DFT results

Q: What does r2SCAN+rVV10 give for the Sb$_8$Se$_3$S$_9$ (011) surface in P$\bar{1}$ (outermost layer 2 S, subsurface Se)?
A: The γ$_{surf}$ is 0.29 J/m2.

Q: What does r2SCAN+rVV10 give for a (211) slab of La-Ag compound La$_3$Ag in Pm$\bar{3}$m (remark: perhaps lowered by a distortion)?
A: The γ$_{surf}$ is 0.80 J/m2.

Q: What does r2SCAN give for a (01$\bar{1}$3) slab of calcium magnesium zinc phosphide CaMg$_3$Zn$_2$P$_4$ in P$\bar{3}$m1?
A: The γ$_{surf}$ is 0.76 J/m2.

Q: What does r2SCAN+rVV10 give for a (201) slab of strontium lanthanum telluride SrLa$_3$Te$_4$ in Cmmm (outermost layer SrLa$_3$Te$_4$, subsurface SrLa$_3$Te$_4$)?
A: The γ$_{surf}$ is 0.55 J/m2.

Task: estimate the r2SCAN result for a (103) slab of titanium tantalum carbide TiTa$_2$C$_3$ in Immm (outermost layer TiTa$_2$C$_3$, subsurface TiTa$_2$C$_3$).
Answer: γ$_{surf}$ 1.79 J/m2

Q: What does r2SCAN give for a (301) slab of Ni-Pt compound Ni$_8$Pt in I4/mmm?
A: The γ$_{surf}$ is 1.99 J/m2.

Q: What does r2SCAN+rVV10 give for a (001) slab of Mo-Tc compound Mo$_2$Tc in I4/mmm?
A: The γ$_{surf}$ is 3.38 J/m2.

Task: estimate the r2SCAN result for a (100) slab of titanium vanadium oxide TiV$_2$O$_7$ in Pa$\bar{3}$.
Answer: γ$_{surf}$ 0.39 J/m2

Q: What does r2SCAN give for a (100) slab of platinum lead antimonide Pt$_3$Pb$_2$Sb in Cmcm?
A: The γ$_{surf}$ is 0.67 J/m2.

Q: What does r2SCAN give for the (001) surface of La3AsO3 in C2/m (ending in O over La)?
A: The γ$_{surf}$ is 0.77 J/m2.

Q: What does r2SCAN give for a (101) slab of Sr-Ag-Al compound SrAg$_8$Al$_4$ in I4/mmm?
A: The γ$_{surf}$ is 0.98 J/m2.

Task: estimate the r2SCAN result for a (100) slab of calcium scandium antimonide CaScSb in I4/mmm (slab thickness = 8.9 Å).
Answer: γ$_{surf}$ 0.95 J/m2

Q: What does optB86b-vdW give for a (001) slab of vanadium tetraphosphide (VP$_4$) in C2/m (slab thickness = 19.5 Å) (remark: doubtful: it includes the strain energy of another functional's geometry)?
A: The γ$_{surf}$ is 1.57 J/m2.

Task: estimate the r2SCAN result for the (101) surface of AgCu2TaSe4 in P-42m.
Answer: γ$_{surf}$ 0.52 J/m2

Task: estimate the r2SCAN result for the SnGe$_2$Si (112) surface in I$\bar{4}$2d (remark: may be polar).
Answer: γ$_{surf}$ 1.07 J/m2

Task: estimate the r2SCAN result for a (211) slab of titanium dioxide (TiO$_2$) in P4$_2$/nmc.
Answer: γ$_{surf}$ 0.96 J/m2
Measurements on TiO2 (rutile, P42/mnm) find a mean surface energy of 2.2 J/m² (surface enthalpy).

Q: What does r2SCAN give for the Rb$_3$Zn$_4$As$_4$Br (104) surface in Amm2?
A: The γ$_{surf}$ is 0.28 J/m2.

Task: estimate the r2SCAN result for a (110) slab of titanium nickel silicide Ti$_6$Ni$_{16}$Si$_7$ in Fm$\bar{3}$m (spin-unpolarized).
Answer: γ$_{surf}$ 2.33 J/m2

Q: What does r2SCAN give for a (010) slab of scandium molybdenum germanide Sc$_2$Mo$_3$Ge$_4$ in Pnma (outermost layer Ge, subsurface Sc)?
A: The γ$_{surf}$ is 1.66 J/m2.

Q: What does SevenNet-l3i5 (machine-learned potential) give for the (101) surface of K2OsO2Cl4 in I4/mmm (5.4 Å film)?
A: The γ$_{surf}$ is 0.04 J/m2.

Task: estimate the r2SCAN+rVV10 result for the (101) surface of KScSe4 in P4/nbm.
Answer: γ$_{surf}$ 0.55 J/m2

Q: What does r2SCAN give for the layered perovskite Li$_2$La$_2$Ti$_3$O$_{10}$ (001) surface (outermost layer a half layer of Li, subsurface O)?
A: The γ$_{surf}$ is 0.91 J/m2.

Q: What does r2SCAN give for the (01-12) surface of La9Al5S21 in R3?
A: The γ$_{surf}$ is 0.77 J/m2.

Q: What does r2SCAN+rVV10 give for a (0001) slab of indium gallium selenide InGa$_3$Se$_4$ in P6$_3$mc?
A: The γ$_{surf}$ is 0.13 J/m2.

Task: estimate the r2SCAN result for the (101) surface of Ruddlesden-Popper Ba2ZrO4 in I4/mmm (ending in half a plane of O over Ba).
Answer: γ$_{surf}$ 0.98 J/m2

Q: What does r2SCAN give for a (11$\bar{2}$4) slab of tungsten nitride W$_5$N$_6$ in P6$_3$/mcm?
A: The γ$_{surf}$ is 2.78 J/m2.

Task: estimate the HSE06 result for the (101) surface of Ta5Nb4Pd in P4/mmm (12.8 Å film) (remark: doubtful: it includes the strain energy of another functional's geometry).
Answer: γ$_{surf}$ 2.62 J/m2

Q: What does r2SCAN give for the Na$_3$Mg$_3$Sc$_3$TeSe$_8$ (13$\bar{3}$) surface in Cm?
A: The γ$_{surf}$ is 0.50 J/m2.

Task: estimate the r2SCAN+rVV10 result for the (110) surface of InSn2S4 in Cmmm.
Answer: γ$_{surf}$ 0.24 J/m2

Q: What does r2SCAN give for a (110) slab of sodium lithium cobalt hydride Na$_2$LiCoH$_6$ in Fm$\bar{3}$m (slab thickness = 4.9 Å)?
A: The γ$_{surf}$ is 0.66 J/m2.

Q: What does r2SCAN give for a (112) slab of palladium sulfide Pd$_3$S in Cmcm?
A: The γ$_{surf}$ is 1.02 J/m2.

Task: estimate the r2SCAN+rVV10 result for the (0001) surface of BiInSe3 in P321.
Answer: γ$_{surf}$ 0.11 J/m2